C13H11N3O2 [P-1] was studied in r2SCAN+rVV10, where its number of electrons in occupied 2p states per N atom equals 3.8 and its DOS-weighted average of E − E_VBM over occupied N 2p states equals -4.22 eV. Within r2SCAN, PtNb6Ta [Amm2, no. 38] is found to have a V_zz(Ta) of 2.66 ×10²¹ V/m², a size of the Ta NMR quadrupolar coupling C_Q of 204 MHz and a frequency of the uppermost Ta NQR line of 43.6 MHz. SiP2N4S [P2_1, no. 4] was studied in r2SCAN, where its density equals 2.82 g/cm3, its signed distance to the hull of all other phases (positive above) equals 51 meV/atom and its cohesive energy per atom equals 4.78 eV per atom. Within r2SCAN, MoYN3 [C2/c, no. 15] is found to have a rigidity modulus of 43.2 GPa, a tensile modulus of 105 GPa, a ν of 0.21, a density of 5.06 g/cm3, a B of 41.7 GPa and a universal elastic anisotropy index of 2.2. Within r2SCAN, Zn3AuRh2 [Cmmm, no. 65] is found to have an interband imaginary permittivity ε″ at 0.5 eV of 37, an interband imaginary permittivity ε″ at 0.75 eV of 34, an interband imaginary permittivity ε″ at 1 eV of 32, an interband imaginary permittivity ε″ at 1.25 eV of 30, an interband imaginary permittivity ε″ at 1.5 eV of 26 and an interband imaginary permittivity ε″ at 2 eV of 19. V3TaMo2C4 [P-3m1, no. 164] was studied in HSE06, where its mean density of states in a window of roughly ±0.2 eV centred on E_F equals 0.393 states/eV per atom. Within r2SCAN, Al2CaSe2S2 [Cccm, no. 66] is found to have an electron Fröhlich parameter α_e of 2.35, an electron-polaron binding energy E_b of 79 meV, a hole Fröhlich parameter α_h of 2.05, a hole polaron stabilization energy of 71 meV, a m_pol (holes) of 1.2 m_e and a mean longitudinal optical phonon energy of 33 meV. Within r2SCAN+U, SnMnGeO6 [P4_2nm, no. 102] is found to have a calculated minimum direct band gap of 1.50 eV and a calculated band gap with SOC of 1.19 eV. SnPb2O6 [Pnnm, no. 58] was studied in HSE06, where its calculated band-gap energy equals 1.00 eV. Within r2SCAN+rVV10, rhombohedral YOCl (at T = 300 K) is found to have a cubic-to-harmonic force ratio in percent at classical thermal displacements of 15, a % of heat-carrying phonon scattering from 4ph processes of 4 and a coherence contribution to lattice thermal conductivity in percent of 1. The (001) surface of Y2Hf2O5Se2 [I4/mmm] was studied in r2SCAN, where its surface ionization potential equals 6.72 eV. Within r2SCAN, Cu2RhSr [R-3m, no. 166] is found to have a colour parameter L* of 77, a CIELAB red-green coordinate a* of 1, a b* of -2 and a colour coordinate C* (CIELAB) of 2. CdN2H6S [C2/c, no. 15] was studied in r2SCAN+rVV10, where its effective mass of electrons equals 0.33 m_e. Within r2SCAN+U, Rh4Cu3LaO12 [Im-3, no. 204] is found to have an EFG asymmetry parameter η at the Rh site of 0.00, a V_zz(O) of 8.72 ×10²¹ V/m², an EFG asymmetry parameter η at the O site of 0.85, a size of the O NMR quadrupolar coupling C_Q of 5.40 MHz and a frequency of the uppermost O NQR line of 1.46 MHz. Ni6EuS8 [R-3, no. 148] was studied in r2SCAN, where its Eu magnetic moment equals 6.71 μ_B and its Ni magnetic moment equals -0.23 μ_B. Zn2PuLaSb2O2 [P4mm, no. 99] was studied in r2SCAN, where its V_zz(La) equals 9.86 ×10²¹ V/m², its EFG asymmetry parameter η at the La site equals 0.02, its size of the La NMR quadrupolar coupling C_Q equals 49.1 MHz, its frequency of the uppermost La NQR line equals 10.5 MHz, its V_zz(Zn) equals 1.15 ×10²¹ V/m² and its EFG asymmetry parameter η at the Zn site equals 0.84. Nitrogen-site carbon (C_{N}) in baddeleyite-type NbON [P2_1/c, no. 14] (at the chemical potentials of the host's decomposition phases) was studied in r2SCAN with HSE06 band edges (remark: further charges may be stable), where its charge-state +1 formation energy (E_F at the VB maximum) equals 2.47 eV, its charge-state 0 formation energy (E_F at the VB maximum) equals 3.23 eV and its charge-state -1 formation energy (E_F at the VB maximum) equals 4.33 eV. Within r2SCAN, Pd2BaGe3 [Cmcm, no. 63] is found to have a ΔH_f of -0.52 eV per atom. Zr3Rh6Fe2Co [C2/m] was studied in r2SCAN (remark: not the ground state; doubtful; without LO-TO splitting), where its maximum zone-center phonon frequency (no LO-TO splitting) equals 247 1/cm. Within r2SCAN, Au2Ca2PSb [P3m1, no. 156] (under an applied pressure of 4 GPa) is found to have a lowest q = 0 optical phonon frequency ν_opt (minus sign if imaginary) of 58.81 1/cm. Within r2SCAN+rVV10 shifted to the HSE06 gap, C22H32N2O5 [P1] is found to have a long-wavelength index of refraction of 1.62, a high-frequency dielectric constant of 2.62, a RI at 589 nm of 1.64, an optical birefringence (λ → ∞) of 0.127, a birefringence value (Δn) at λ = 589 nm of 0.140 and a reciprocal dispersive power of 43. Within r2SCANh, monoclinic Y2O3 [C2/m] is found to have a net magnetization of 0.00 Bohr magnetons per atom. Within r2SCAN+U, Y2NpPuO8 [P-1] is found to have a net magnetization of 0.42 Bohr magnetons per atom. Within anisotropic Eliashberg theory in r2SCAN, HgBa [Pm-3m, no. 221] is found to have an anisotropic Eliashberg T_c (r2SCAN) of 0.4 K. Experimentally, it has a superconducting temperature of 2.32 K (CsCl type).